First-principles data

Compound; Symmetry; Functional; Remark; Result
tetragonal Sc2PdSi2; P4/mbm, no. 127; DFT-r2SCAN; -; "cell volume 169.2 Å³; number of atoms in the cell 10"
cubic HfV; Pm-3m, no. 221; DFT-PBEsol; "not the ground state; doubtful"; "unit-cell volume 34.68 Å³; number of atoms in the cell 2"
tetragonal Cs2CrCl4; I4/mmm, no. 139; DFT-PBE; -; "cell volume 459.3 Å³; number of formula units Z 2"
tetragonal BaNd4Os5Si15; I4, no. 79; DFT-r2SCAN; -; cell volume V (Z = 2) 912.5 Å³
tetragonal In4AlSb5; I-4m2, no. 119; DFT-HSE06; -; "unit-cell volume 676.9 Å³; number of formula units Z 2"
orthorhombic Ti2Al; Pnma, no. 62; DFT-r2SCAN; -; unit-cell volume (12 atoms) 199.8 Å³
cubic BSb; F-43m, no. 216; AM05; -; "cell volume V (8 atoms) 143.2 Å³; volume per atom 17.91 Å³"
monoclinic InAsSe3; P21/m, no. 11; r2SCAN+rVV10; -; "unit cell volume 245.7 Å³; number of formula units Z 2; volume per atom 24.57 Å³"
tetragonal Pr2Mo2O7; I41/a, no. 88; r2SCAN+U; -; cell volume (Z = 4) 591.8 Å³
orthorhombic AlB3N3As; Pmm2, no. 25; PBE+D3(BJ); -; conventional cell volume (Z = 1) 140.3 Å³
orthorhombic Sc2Ru3Al; Cmmm, no. 65; DFT-r2SCAN; -; "unit cell volume 183.2 Å³; number of atoms in the cell 12"
orthorhombic WCrGe2Si2; Amm2, no. 38; DFT-PBE; -; cell volume (Z = 2) 166.4 Å³
tetragonal InGaTe2; I4/mcm, no. 140; HSEsol; -; "cell volume 464.2 Å³; number of formula units Z 4"
orthorhombic VB2; Cmmm, no. 65; DFT-PBEsol; -; volume of the conventional unit cell (6 atoms) 46.05 Å³
trigonal BaLaZn2Ga2; P-3m1, no. 164; SevenNet-l3i5 (machine-learned potential); -; "unit cell volume (Z = 1) 158.9 Å³; volume per atom 26.49 Å³"
Fe2MnGa; P4/nmm; DFT-r2SCAN; -; "unit-cell volume 106.7 Å³; number of formula units Z 2"